DFT results

r2SCAN predicts that Be2Zn2P3 in R-3m has a total spin moment per formula unit of 0.00 μB. LDA gives CoPtCu4 in R-3m (remark: another spin order may be lower) a total spin moment per formula unit of 1.56 μB. r2SCAN+rVV10 predicts that Pb2(BO3)Br in P321 has a total spin moment per formula unit of 0.00 μB. r2SCAN+D4 predicts that Ag5BiSe4 in P2/c has a total spin moment per formula unit of 0.00 μB.